crystal  symmetry  theory  cell volume V (Z = 2) [Å³]
MgCd2Hg3S6  No. 8  PET-OMAD-S (machine-learned potential)  590.7